AgBiSeF2 (space group Cmcm) by r2SCAN with spin–orbit coupling → valence spin splitting 0.00 meV, valence spin splitting coefficient α 0.00 eV Å, conduction spin splitting 0.00 meV, conduction spin splitting coefficient α 0.00 eV Å
CaPd2Sn2 intermetallic (space group C2/m) by DFT (r2SCAN) → permittivity at 633 nm (ε1) -5.6, permittivity at 633 nm (ε2) 15
SrV2O6 (strontium vanadium oxide) (space group Pnma) by DFT (r2SCAN) → elastic constant (C11) 144 GPa, elastic constant (C12) 80.8 GPa, elastic constant (C13) 54.2 GPa, elastic constant (C22) 221 GPa, elastic constant (C23) 46.8 GPa, elastic constant (C33) 92.3 GPa
Sr2IrPdGa4 intermetallic (space group Amm2) by DFT (r2SCAN) → electrons per atom (filled shells, Ir 5d) 8.2, band centre from the Fermi level (filled shells, Ir 5d) -2.64 eV, electrons per atom (filled shells, Pd 4d) 9.3, band centre from the Fermi level (filled shells, Pd 4d) -3.57 eV, electrons per atom (filled shells, Ga 4s) 1.3, band centre from the Fermi level (filled shells, Ga 4s) -6.37 eV